Calculations on Nb4PdPt5 in Cmmm, no. 65 with r2SCAN yield a conventional cell volume of 320.1 Å³ and a number of atoms in the cell of 20. With r2SCAN, we obtain for cubic OSZr a unit cell volume of 187.4 Å³ and a number of formula units Z of 4.